First-principles data

orthorhombic BaPb₂F₆ (barium lead fluoride) in Immm, temperature: 300 by self-consistent phonons (a learned potential corrected by r2SCAN, on DFT's structure as the potential relaxed it when warm) → static frequency of the softest supercell mode at 300 K from SCPH with an r2SCAN-corrected MLIP 21 cm^-1, static ω of the softest cell-doubling phonon (T = 300 K, SCPH, r²SCAN-corrected ML potential) 34 cm^-1, static frequency of the lowest Γ-point optical phonon at 300 K from SCPH with an r2SCAN-corrected potential 44 cm^-1, σ^A (300 K, SCPH, r²SCAN-corrected ML potential) 0.40, SCPH phonon free energy at 300 K using a machine-learned potential corrected to r2SCAN -27.6 meV per atom, lattice vibrational entropy at T = 300 K (SCPH, ML force field corrected to r2SCAN) 315.0 J/(mol K)